compound & space group & method & remark & result \\
\hline
intermetallic TaTcIrAl & F-43m & PET-MAD-S 1.6 (machine-learned potential) & - & unit cell volume (Z = 4) 237.7 Å³; volume per atom 14.86 Å³ \\
intermetallic TaPd5 & C2/m & r2SCAN & - & unit cell volume 181.4 Å³; number of formula units Z 2 \\
BaSrCa2Te4 (barium strontium calcium telluride) & P6_3/mmc & r2SCAN+rVV10 & - & unit cell volume 572.0 Å³; number of formula units Z 2 \\
Tl2Hg2Cd4Te7 (thallium mercury cadmium telluride) & P4_2nm & r2SCAN+rVV10 & - & unit cell volume 1060 Å³; number of atoms in the cell 30; volume per atom 35.34 Å³ \\
GaAl5As6 (gallium aluminum arsenide) & Pmm2 & MACE-MPA-0 (machine-learned potential) & - & unit cell volume (12 atoms) 281.2 Å³ \\
Mn3Ni2RhAs3 & Amm2 & r2SCAN & - & unit cell volume 254.0 Å³; number of formula units Z 2 \\
Hf2Ti2AlN3 (hafnium titanium aluminum nitride) & P-3m1 & PET-OMat-S (machine-learned potential) & - & unit cell volume 202.2 Å³; number of formula units Z 2; volume per atom 12.64 Å³ \\
BaIrSiO6 & P312 & PBEsol & doubtful & unit cell volume 123.8 Å³; number of formula units Z 1 \\
intermetallic MgPdGa & P-6m2 & PET-OMat-S (machine-learned potential) & - & unit cell volume 50.41 Å³; number of atoms in the cell 3 \\
HfTaB4 (hafnium tantalum boride) & Immm & PBEsol & - & unit cell volume (12 atoms) 112.1 Å³ \\
Y2IrGe6 & Cmce & r2SCAN & - & unit cell volume (72 atoms) 1424 Å³ \\
intermetallic Ta3Al & Cmcm & EAM (force field) & doubtful: it relaxed to a cell whose proportions differ from the given one's by over 8% & unit cell volume (Z = 4) 292.3 Å³ \\
germanium carbide & R-3m & PBE & - & unit cell volume (hexagonal axes) 151.5 Å³; number of formula units Z 6 \\
intermetallic Nb2W3Mo4 & P-3m1 & HSE06 & - & unit cell volume 143.9 Å³; number of atoms in the cell 9 \\
intermetallic Ni2Zn & Immm & MACE-MPA-0 (machine-learned potential) & - & unit cell volume 70.04 Å³; number of atoms in the cell 6 \\
In3As2Sb & I-4m2 & PET-MAD-S 1.6 (machine-learned potential) & - & unit cell volume (Z = 2) 365.9 Å³; volume per atom 30.49 Å³ \\